Computed values

compound, space group, functional, result
Ti3Pt2Au, P4/mmm, HSE06, cell volume 96.14 Å³; number of formula units Z 1
TiSn3O8, Cmmm, r2SCAN, volume of the conventional unit cell (24 atoms) 280.1 Å³
LiCa2BiO, P4/mmm, rMS-RPBEl, conventional cell volume (5 atoms) 106.7 Å³
SnCd2Ni3, "Fmm2, no. 42", r2SCAN, volume of the unit cell 1176 Å³; number of formula units Z 12
Zn2Pd6SiP, "P4mm, no. 99", PBEsol, cell volume V (10 atoms) 145.4 Å³
Ba3ZnO4, Amm2, MS1, volume of the unit cell 355.6 Å³; number of formula units Z 2
AgRbCl2, "Cmcm, no. 63", HSE06, unit cell volume 495.5 Å³; number of formula units Z 4
FeY2C2, "Pnma, no. 62", r2SCAN, unit-cell volume (Z = 4) 309.4 Å³
K4SeS5, "Cm, no. 8", TM, cell volume V 529.9 Å³; number of formula units Z 2
V2MoC2, "R-3m, no. 166", r2SCAN, "unit cell volume (hexagonal axes, 15 atoms) 160.8 Å³"
In4SbPBi2, I-4, r2SCAN, unit-cell volume 545.0 Å³; number of atoms in the cell 16
In2Sc3N5, "Immm, no. 71", PET-MAD-S 1.6 (machine-learned potential), cell volume V 236.9 Å³; number of atoms in the cell 20; volume per atom 11.85 Å³
CuGeO3, C2/m, r2SCAN+U+rVV10, volume of the conventional unit cell (20 atoms) 226.6 Å³; volume per atom 11.33 Å³
K3PO4, "Pnma, no. 62", r2SCAN, cell volume V 536.0 Å³; number of atoms in the cell 32
LaCd3MgSr3, "I4/mmm, no. 139", PET-MAD-S 1.6 (machine-learned potential), unit cell volume 1040 Å³; number of formula units Z 4
InKTe2, "I4/mcm, no. 140", r2SCAN+rVV10, cell volume (16 atoms) 542.6 Å³